First-principles data

We ran PET-OMat-S (machine-learned potential) on Pt3TeSe4S [Cm, #8] (remark: doubtful: it includes the strain energy of another functional's geometry) and found that its alloy formation enthalpy from the Cm parent compounds Pt3TeS5 and Pt3TeSe5 is 5.146 meV/atom.